Simulation summary

| crystal | space group | lab value | functional | result |
|---|---|---|---|---|
| W₂InLaBa₃O₁₂ | R3m, no. 160 | - | r2SCAN shifted to the HSE06 gap | refractive index at 589 nm (across c) 2.22; refractive index at 589 nm (along c) 2.18 |
| UMnCl₆ | P-31c, no. 163 | - | r2SCAN+U+rVV10 shifted to the HSE06 gap | refractive index at 589 nm (across c) 1.83; refractive index at 589 nm (along c) 1.77 |
| MgHTe | C2/m | - | r2SCAN+rVV10 shifted to the HSE06 gap | refractive index at 589 nm (at 10° from c) 2.22; refractive index at 589 nm (along b) 2.30; refractive index at 589 nm (at 11° from a) 2.32 |
| LuBaSi₄N₇ | P6₃mc, no. 186 | - | r2SCAN shifted to the HSE06 gap | refractive index at 589 nm (across c) 2.21; refractive index at 589 nm (along c) 2.22 |
| Ta₂MnS₆ | C2/m, no. 12 | - | r2SCAN+rVV10 shifted to the HSE06 gap | refractive index at 589 nm (at 3° from b) 3.16; refractive index at 589 nm (at 4° from a) 3.18; refractive index at 589 nm (nearly perpendicular to the ab plane) 3.70 |
| VF₃ | I4₁/a, no. 88 | VF3 (R-3c): refractive index = 1.536 (at 589 nm, in the basal plane), refractive index = 1.544 (at 589 nm, along c) | r2SCAN+U shifted to the HSE06 gap | refractive index at 589 nm (across c) 1.51; refractive index at 589 nm (along c) 1.50 |
| TcLiF₅ | C2/c, no. 15 | - | r2SCAN shifted to the HSE06 gap | refractive index at 589 nm (at 9° from c) 1.57; refractive index at 589 nm (along b) 1.58; refractive index at 589 nm (nearly perpendicular to the bc plane) 1.58 |
| TiYO₃ | Cc, no. 9 | - | r2SCAN+U shifted to the HSE06 gap | refractive index at 589 nm (nearly perpendicular to the ab plane) 2.25; refractive index at 589 nm (at 5° from a) 2.66; refractive index at 589 nm (along b) 2.83 |
| VNb₄MgO₁₂ | P1, no. 1 | - | r2SCAN+U shifted to the HSE06 gap | refractive index at 589 nm (at 15° from c) 2.52; refractive index at 589 nm (at 23° from a) 2.53; refractive index at 589 nm (at 20° from b) 2.66 |
| Cs3AmSb2O6 | P-3m1 | - | r2SCAN shifted to the HSE06 gap | refractive index at 589 nm (across c) 1.92; refractive index at 589 nm (along c) 1.82 |
| ordered Hf₀.₅Ti₀.₅Se₂ | P2/m, no. 10 | - | r2SCAN+rVV10 shifted to the HSE06 gap | refractive index at 589 nm (nearly perpendicular to the bc plane) 3.02; refractive index at 589 nm (at 4° from c) 4.27; refractive index at 589 nm (along b) 4.49 |
| EuCs₂I₄ | I4/mmm, no. 139 | - | r2SCAN+rVV10 shifted to the HSE06 gap | refractive index at 589 nm (across c) 1.75; refractive index at 589 nm (along c) 1.74 |
| PtLiBr₄ | P2₁/c, no. 14 | - | r2SCAN+rVV10 shifted to the HSE06 gap | refractive index at 589 nm (along b) 1.79; refractive index at 589 nm (nearly perpendicular to the ab plane) 2.54; refractive index at 589 nm (at 3° from a) 2.65 |
| C₁₄H₂₆CuO₂₀S₂ | P-1, no. 2 | - | r2SCAN+rVV10 shifted to the HSE06 gap | refractive index at 589 nm (at 5° from a) 1.50; refractive index at 589 nm (at 19° from b) 1.71; refractive index at 589 nm (at 10° from c) 1.76 |
| NaSF₅ | Pnma, no. 62 | - | r2SCAN shifted to the HSE06 gap | refractive index at 589 nm (along a) 1.52; refractive index at 589 nm (along b) 1.53; refractive index at 589 nm (along c) 1.41 |
| C₈H₈O₃S | P2₁/c, no. 14 | - | r2SCAN+rVV10 shifted to the HSE06 gap | refractive index at 589 nm (along b) 1.66; refractive index at 589 nm (at 44° from a) 1.84; refractive index at 589 nm (at 43° from c) 1.91 |
| NaHf2N3 | Cmcm | - | r2SCAN shifted to the HSE06 gap | refractive index at 589 nm (along a) 2.56; refractive index at 589 nm (along b) 2.44; refractive index at 589 nm (along c) 2.81 |
| AgHg2AsO4 | Pbam | - | r2SCAN shifted to the HSE06 gap | refractive index at 589 nm (along a) 2.33; refractive index at 589 nm (along b) 2.25; refractive index at 589 nm (along c) 2.59 |
| Cu₂Ca₃O₄F₂ | I4/mmm, no. 139 | - | r2SCAN shifted to the HSE06 gap | refractive index at 589 nm (across c) 2.41; refractive index at 589 nm (along c) 1.79 |
| δ-GeS₂ | - | GeS2 (amorphous): refractive index = 2.2 (at 589 nm) | r2SCAN+rVV10 shifted to the HSE06 gap | refractive index at 589 nm (across c) 2.43; refractive index at 589 nm (along c) 2.40 |
| FeSeO₄ | Pnma, no. 62 | - | r2SCAN+U shifted to the HSE06 gap | refractive index at 589 nm (along a) 1.88; refractive index at 589 nm (along b) 1.90; refractive index at 589 nm (along c) 1.88 |
| Fe₈CoZn₃O₁₆ | P-4m2, no. 115 | - | r2SCAN+U shifted to the HSE06 gap | refractive index at 589 nm (across c) 2.28; refractive index at 589 nm (along c) 2.30 |
| NpBi₂Cs₃Se₆ | C2/m, no. 12 | - | r2SCAN+rVV10 shifted to the HSE06 gap | refractive index at 589 nm (perpendicular to the ab plane) 2.65; refractive index at 589 nm (along a) 2.87; refractive index at 589 nm (along b) 2.87 |
| Sn₃MnCsO₈ | P1, no. 1 | - | r2SCAN+U shifted to the HSE06 gap | refractive index at 589 nm (at 37° from b) 1.95; refractive index at 589 nm (at 36° from c) 1.99; refractive index at 589 nm (at 29° from a) 2.09 |